Computed values

formula, symmetry, system, method, remark, result
Ga₈P₄As₃Sb, P3m1, -, LDA, doubtful: it includes the strain energy of another functional's geometry, E_form -0.29 eV atom⁻¹
MgHgTe2, R3m, -, r2SCAN shifted to the HSE06 gap + spin-orbit coupling, -, ordinary index no at 589 nm (E ⊥ c) 2.91; refractive index along the c axis at 589 nm 3.02
La3ZnGaSe7, P63, "interstitial H, in the growth that favours it most", r2SCAN+rVV10 with HSE06 band edges, further charges may be stable, "defect formation energy ΔHD,q (q = +1, EF = EV) 0.72 eV; defect formation energy ΔHD,q (q = -1, EF = EV) 2.70 eV"
Ag₃Gd₂CsSe₅, Cmcm, -, r2SCAN+rVV10, -, "ω_max 195 cm^-1; mean phonon frequency 108 cm^-1; Debye characteristic temperature from the first moment of the phonon spectrum 208 K; widest gap in the phonon density of states 11 cm^-1; ZPE 20.2 meV/atom; constant-volume specific heat (Cv, 298 K) 0.229 kJ/(kg K)"
β-Ca₃N₂, -, "substitutional C impurity at the N site (C_N), in the growth that favours it most", r2SCAN with HSE06 band edges, -, formation energy with the Fermi level at midgap 3.05 eV
RuUH₆, R-3m, -, HSE, -, calculated energy band gap 2.26 eV
SrMnCoP2, I-4m2, -, r²SCAN, "metallic, and in good metals electrons carry most of the heat", "bulk/shear modulus ratio 1.46; longitudinal wave velocity 5.04 km s⁻¹; transverse speed of sound 3.01 km s⁻¹; mean sound speed 3.33 km s⁻¹; characteristic Debye temperature Θ 381 K; κph,min 0.91 W m-1 K-1"
InAlP₂(110) contacted by Ag, -, -, r2SCAN with HSE06 band edges, this method failed a lab check: a barrier's change between two contacts on one III–V crystal; this method failed a lab check: a barrier's change between two nitrides or other such compounds on Si or Ge, n-type barrier height 1.41 eV; p-type barrier height 0.826 eV
InCdCrF₆, P312, -, GGA-PBEsol, -, E_form -2.23 eV atom⁻¹
CN, Pnnm, -, optB88-vdW, -, lowest optical phonon frequency at Γ (imaginary shown as negative) 302.1 cm^-1
In₂YNaBr₆, R3, -, HSE, -, volume per atom 35.6 Å3/atom
Ga₂AuCu₄, Immm, -, r²SCAN, -, shear modulus μ 42.8 GPa; modulus of elasticity in tension 116 GPa; negative ratio of transverse to axial strain 0.35; theoretical density 10.2 g/cm3; bulk modulus B 127 GPa; elastic anisotropy index Aᵁ 1.1
AuH3SBr3, Pc, -, r2SCAN+rVV10, -, calculated band gap in the presence of spin-orbit coupling 0.00 eV
AlInAu₂Li₄, P-4m2, -, r²SCAN, -, "ε″ (interband, 0.5 eV) 35; ε″ (interband, 0.75 eV) 39; ε″ (interband, 1 eV) 25; ε″ (interband, 1.25 eV) 11; ε″ (interband, 1.5 eV) 6.1; ε″ (interband, 2 eV) 2.5"
MoTa₂, P4/nmm, -, GGA-PBEsol, without LO-TO splitting, highest optical phonon frequency at Γ 244 cm^-1
Pd2Cu2Zn3, C2/m, -, r²SCAN, -, real permittivity ε′ at 633 nm -13; dielectric loss factor ε″ at 633 nm wavelength 10
CuZnHf₂, P4/mmm, -, GGA-PBEsol, -, compression modulus 133 GPa
GaIn₄P₂As₃, R3m, -, GGA-PBEsol, -, lowest optical phonon frequency at Γ (imaginary shown as negative) 32.85 cm^-1; mean phonon thermal conductivity κph at a temperature of 300 K 18.63 W m-1 K-1; phonon thermal conductivity perpendicular to the c-axis at 300 K 19.49 W m-1 K-1; isotropic average of the lattice thermal conductivity tensor at 300 K in the absence of isotopic disorder 18.71 W m-1 K-1
C14H15NO2, P-1, -, r2SCAN+rVV10, -, electron m* at 11° relative to the a–b plane normal 2.3 m0; me* at 19° from [1−10] 2.7 m0; electron m* at 20° relative to the a axis 7.4 m0
GaLaSe₂, Pm, -, "HSE06, with r2SCAN's spin-orbit correction", -, calculated band gap Eg in the photovoltaic cell 0.94 eV
Al₃NiAg₂Ti₂Hf, Amm2, -, GGA-PBEsol, without LO-TO splitting, highest optical phonon frequency at Γ 317 cm^-1
TiLi₈O₆, P6₃cm, -, r²SCAN, -, mn* parallel to the (001) plane 16 m0; effective electron mass in the c direction 8.9 m0
CaB₂SiO₆, R-3, -, GGA-PBEsol, -, static k value 8.8
CuNi, Pm-3m, -, GGA-PBEsol, -, density of states within about 0.2 eV of the Fermi energy 1.587 states/eV per atom; Fermi-surface average of vF 1.842 10⁵ m/s; degree of spin polarisation around EF -44.78 %; maximum spin magnetic moment on a single atom 0.184 Bohr magnetons